Computed values

La3Pt8In (space group R3m) | r2SCAN meta-GGA | g(E_F): 0.56 per eV per atom